First-principles data

- La$_{3}$Mg$_{7}$Ga$_{4}$ (space group C2/m): r2SCAN meta-GGA (remark: the crystal is unstable) energy given off on taking up solid Mg 0.07 eV per Mg atom
- YIr2Si2 (space group I4/mmm): r2SCAN meta-GGA energy given off on taking up solid Mg 0.06 eV per Mg atom, mass that the first step takes up as Mg 9.2 %
- Sc$_{6}$Sn$_{2}$O (space group Fm$\bar{3}$m): r2SCAN meta-GGA (remark: the crystal is unstable) energy given off on taking up solid Mg 0.63 eV per Mg atom